Simulation summary

- Au1 Fe1 Pd1 (Cmcm): r2SCAN magnetic moment at the Fe site 3.32 μB, magnetic moment at the Pd site 0.24 μB, magnetic moment at the Au site 0.04 μB
- As2 Cs3 Eu1 O8 (P2_1/m): r2SCAN magnetic moment at the Eu site 5.96 μB
- Ni1 Pt2 Rh1 (P4/mmm): r2SCAN magnetic moment at the Ni site 1.03 μB, magnetic moment at the Rh site 0.51 μB, magnetic moment at the Pt site 0.23 μB
- Au1 Cu1 Mn1 (I4mm): r2SCAN magnetic moment at the Mn site 3.98 μB, magnetic moment at the Cu site 0.03 μB, magnetic moment at the Au site 0.06 μB
- Cu1 Ni1 Pt1 (Imm2): r2SCAN magnetic moment at the Ni site 0.94 μB, magnetic moment at the Pt site 0.23 μB, magnetic moment at the Cu site 0.04 μB
- Br8 Li3 Mn2 (C2/m): r2SCAN+U+rVV10 magnetic moment at the Mn site 4.26 μB
- Ti1 V6 W5 (Immm): r2SCAN magnetic moment at the Ti site 0.27 μB
- ZnPuCl6 (P-31m): r2SCAN+rVV10 magnetic moment at the Pu site 3.85 μB
- Ba6IrO (P-31m): r2SCAN+rVV10 magnetic moment at the Ir site -0.06 μB
- B10 Ca1 Gd2 O19 (C2): r2SCAN magnetic moment at the Gd site 6.83 μB
- La3 Mn1 Si2 (Pnma): r2SCAN magnetic moment at the Mn site 3.63 μB
- F11 O1 V4 (P-1): r2SCAN+U magnetic moment at the O site -0.17 μB
- SrEu2Al2Ge4 (C2/m): r2SCAN magnetic moment at the Eu site 6.82 μB
- Br4 Fe1 Mn1 (C2/m): r2SCAN+U+rVV10 magnetic moment at the Mn site 4.55 μB, magnetic moment at the Fe site -3.65 μB
- Co2 Nb1 Pd1 (P4/mmm): r2SCAN magnetic moment at the Nb site -0.40 μB, magnetic moment at the Co site 0.84 μB
- Pd2 Pt8 Rh1 (C2/m): r2SCAN magnetic moment at the Rh site 1.08 μB, magnetic moment at the Pd site 0.31 μB